{"formula": "AlNbTi2", "sg": "I4/mmm", "case": "(100) face", "xc": "r²SCAN", "surface energy γ [J m-2]": 2.01}